At the r²SCAN level, Co3GaC [Pm-3m] shows a magnetic moment per formula unit of 2.9 μB.